Computed values

[r²SCAN] trigonal lithium vanadium disulfide (LiVS2) (P-3m1, No. 164): energy above hull = 0.0 meV/atom, cohesive energy = 4.41 eV/atom, states at Fermi level = 0.11 per eV per atom, unenhanced Sommerfeld coefficient = 1.04 mJ/(mol K²), density = 3.21 g/cm³
[r2SCAN+rVV10] monoclinic Cu5Al2Te7 (C2, No. 5): energy above hull = 10 meV/atom, cohesive energy = 3.51 eV/atom, states at Fermi level = 0.52 per eV per atom, unenhanced Sommerfeld coefficient = 17.4 mJ/(mol K²), density = 5.78 g/cm³, formation energy with spin-orbit coupling = -0.243 eV/atom
[r²SCAN] monoclinic VPt8Zn2 (C2/m, No. 12): energy above hull = 78 meV/atom, cohesive energy = 5.23 eV/atom, states at Fermi level = 0.84 per eV per atom, unenhanced Sommerfeld coefficient = 21.8 mJ/(mol K²), density = 17.79 g/cm³, formation energy with spin-orbit coupling = -0.389 eV/atom
[r²SCAN] rhombohedral Pt3Ag2 (R-3m, No. 166): energy above hull = 22 meV/atom, cohesive energy = 4.60 eV/atom, states at Fermi level = 0.75 per eV per atom, unenhanced Sommerfeld coefficient = 8.80 mJ/(mol K²), density = 16.76 g/cm³, formation energy with spin-orbit coupling = -0.038 eV/atom
[r2SCAN+U] tetragonal RbCuMn2Cl7 (I-4m2, No. 119): energy above hull = 70 meV/atom, states at Fermi level = 0.24 per eV per atom, unenhanced Sommerfeld coefficient = 6.2 mJ/(mol K²), density = 3.24 g/cm³
[r2SCAN+rVV10] rhombohedral K3Np3SnS8 (R-3m, No. 166): energy above hull = 38 meV/atom, cohesive energy = 4.68 eV/atom, states at Fermi level = 0.32 per eV per atom, unenhanced Sommerfeld coefficient = 11.4 mJ/(mol K²), density = 4.78 g/cm³, formation energy with spin-orbit coupling = -1.607 eV/atom
[r²SCAN] orthorhombic Ru5PdAl6 (Immm, No. 71): energy above hull = 2 meV/atom, cohesive energy = 5.56 eV/atom, states at Fermi level = 0.61 per eV per atom, unenhanced Sommerfeld coefficient = 17.2 mJ/(mol K²), density = 8.02 g/cm³
[r²SCAN] V3Au (Cmmm): energy above hull = 108 meV/atom, cohesive energy = 4.37 eV/atom, states at Fermi level = 0.67 per eV per atom, unenhanced Sommerfeld coefficient = 6.32 mJ/(mol K²), density = 9.96 g/cm³, formation energy with spin-orbit coupling = -0.032 eV/atom
[r²SCAN] monoclinic Ba2Au6InGe (C2/m, No. 12): energy above hull = 87 meV/atom, cohesive energy = 3.60 eV/atom, states at Fermi level = 0.35 per eV per atom, unenhanced Sommerfeld coefficient = 8.2 mJ/(mol K²), density = 10.55 g/cm³, formation energy with spin-orbit coupling = -0.509 eV/atom
[r²SCAN] hexagonal Zr4GaC2S (P-6m2, No. 187): energy above hull = 21 meV/atom, cohesive energy = 6.67 eV/atom, states at Fermi level = 0.24 per eV per atom, unenhanced Sommerfeld coefficient = 4.48 mJ/(mol K²), density = 6.26 g/cm³
[r²SCAN] orthorhombic Rh2SnAs (Pmn21, No. 31): energy above hull = 48 meV/atom, cohesive energy = 4.78 eV/atom, states at Fermi level = 0.19 per eV per atom, unenhanced Sommerfeld coefficient = 1.84 mJ/(mol K²), density = 9.80 g/cm³, formation energy with spin-orbit coupling = -0.527 eV/atom
[r²SCAN] Mg3AgAl3Ge2 (P-62m): energy above hull = 39 meV/atom, cohesive energy = 3.10 eV/atom, states at Fermi level = 0.29 per eV per atom, unenhanced Sommerfeld coefficient = 6.21 mJ/(mol K²), density = 4.14 g/cm³
[r²SCAN] tetragonal NbNiGe2 (P4/nmm, No. 129): energy above hull = 23 meV/atom, cohesive energy = 5.08 eV/atom, states at Fermi level = 0.38 per eV per atom, unenhanced Sommerfeld coefficient = 3.56 mJ/(mol K²), density = 8.31 g/cm³
[r²SCAN] PbMo6Se8 (R-3): energy above hull = 1 meV/atom, cohesive energy = 4.40 eV/atom, states at Fermi level = 0.47 per eV per atom, unenhanced Sommerfeld coefficient = 16.7 mJ/(mol K²), density = 7.25 g/cm³, formation energy with spin-orbit coupling = -0.597 eV/atom; vs observed: Sommerfeld coefficient = 28.1 mJ/(mol K²) (Chevrel phase); Pb0.5Mo3Se4 (alloy, rhombohedral, R-3): density = 7.44 g/cm³ (calculated from X-ray cell)
[r2SCAN+rVV10] monoclinic CrTa2Te6 (C2/m, No. 12): energy above hull = 27 meV/atom, cohesive energy = 4.33 eV/atom, states at Fermi level = 0.35 per eV per atom, unenhanced Sommerfeld coefficient = 7.29 mJ/(mol K²), density = 8.01 g/cm³, formation energy with spin-orbit coupling = -0.391 eV/atom
[r²SCAN] La2Ni3Ga (P63/mmc): energy above hull = 57 meV/atom, cohesive energy = 4.50 eV/atom, states at Fermi level = 0.80 per eV per atom, unenhanced Sommerfeld coefficient = 11.28 mJ/(mol K²), density = 7.16 g/cm³